According to r2SCAN+U+rVV10, TiTaF<sub>7</sub> (space group I4mm, tetragonal) has a magnetic moment of 0.00 μB/formula unit.
At the DFT (r2SCAN) level, KIrTe<sub>2</sub>S<sub>6</sub> (space group P-3, trigonal) shows a total magnetic moment of 0.00 μB/formula unit.
At the r2SCAN+rVV10 level, In<sub>3</sub>AlN<sub>4</sub> (space group Cm, monoclinic) shows a total spin moment of 0.00 μB/formula unit.
At the DFT (PBE) level, Ni3Tl2Ga (space group P63/mmc) shows a total spin moment per formula unit of 0.00 μB.
According to r2SCAN+U, Li<sub>3</sub>MgNiCrMo<sub>2</sub>O<sub>8</sub> (space group C222, orthorhombic) has a net moment per formula unit of 0.00 μB.
According to DFT (PBEsol), NbRuCoGa (space group F-43m, cubic) (remark: other calculations of this phase find no net moment) has a net magnetic moment of 0.98 μB/formula unit.
According to DFT (r2SCAN), Ga3BO6 (space group Pnma) has a magnetic moment of 0.00 μB/formula unit.
According to DFT (r2SCAN), Ti<sub>2</sub>NbGe<sub>2</sub> (space group P4/mbm, tetragonal) has a magnetic moment of 0.00 μB per formula unit.